Simulation summary

r2SCAN+U run on wolframite-type NiMoO4 (space group P2/c), 300 K finished: cubic-to-harmonic force ratio in percent at classical thermal displacements = 14, Γ_4ph as a percentage of Γ_total for heat-carrying phonons = 5, off-diagonal contribution to lattice thermal conductivity in percent = 4
r2SCAN+rVV10 run on tetragonal BaCa2SbP (space group P4mm), 600 K finished: cubic-to-harmonic force ratio in percent at classical thermal displacements = 28, Γ_4ph as a percentage of Γ_total for heat-carrying phonons = 20, off-diagonal contribution to lattice thermal conductivity in percent = 9
r2SCAN+rVV10 run on orthorhombic Ba3AlS4Br (space group Pnma), 300 K finished: cubic-to-harmonic force ratio in percent at classical thermal displacements = 19, Γ_4ph as a percentage of Γ_total for heat-carrying phonons = 9, off-diagonal contribution to lattice thermal conductivity in percent = 22
r2SCAN+rVV10 run on Al2SiTe (space group I-42d), at 300 K finished: cubic-to-harmonic force ratio in percent at classical thermal displacements = 17, Γ_4ph as a percentage of Γ_total for heat-carrying phonons = 8, off-diagonal contribution to lattice thermal conductivity in percent = 1
r2SCAN run on PbZr3O4F6 (space group Fm-3m), at 600 K finished: cubic-to-harmonic force ratio in percent at classical thermal displacements = 19, Γ_4ph as a percentage of Γ_total for heat-carrying phonons = 13, off-diagonal contribution to lattice thermal conductivity in percent = 40
r2SCAN+rVV10 run on tetragonal SrGaAlTe4 (space group P4/nbm), 600 K finished: cubic-to-harmonic force ratio in percent at classical thermal displacements = 27, Γ_4ph as a percentage of Γ_total for heat-carrying phonons = 14, off-diagonal contribution to lattice thermal conductivity in percent = 11
r2SCAN run on triclinic Dy2Cu(SO4)2(TeO3)2 (space group P-1), 600 K finished: cubic-to-harmonic force ratio in percent at classical thermal displacements = 19, Γ_4ph as a percentage of Γ_total for heat-carrying phonons = 24, off-diagonal contribution to lattice thermal conductivity in percent = 32
r2SCAN+rVV10 run on monoclinic Ba3Sr2CaTe6 (space group C2/m), 600 K finished: cubic-to-harmonic force ratio in percent at classical thermal displacements = 29, Γ_4ph as a percentage of Γ_total for heat-carrying phonons = 18, off-diagonal contribution to lattice thermal conductivity in percent = 12
r2SCAN run on hexagonal LaTa7O19 (space group P-6c2), 300 K finished: cubic-to-harmonic force ratio in percent at classical thermal displacements = 12, off-diagonal contribution to lattice thermal conductivity in percent = 41
r2SCAN run on orthorhombic TaPt2 (space group Cmcm), 300 K finished: cubic-to-harmonic force ratio in percent at classical thermal displacements = 17, Γ_4ph as a percentage of Γ_total for heat-carrying phonons = 10, off-diagonal contribution to lattice thermal conductivity in percent = 6
r2SCAN run on tetragonal Ti2Cu (space group I4/mmm), 300 K finished: cubic-to-harmonic force ratio in percent at classical thermal displacements = 13, Γ_4ph as a percentage of Γ_total for heat-carrying phonons = 12, off-diagonal contribution to lattice thermal conductivity in percent = 2
r2SCAN+rVV10 run on monoclinic Cd3Se2S (space group Cc), 300 K finished: cubic-to-harmonic force ratio in percent at classical thermal displacements = 24, Γ_4ph as a percentage of Γ_total for heat-carrying phonons = 39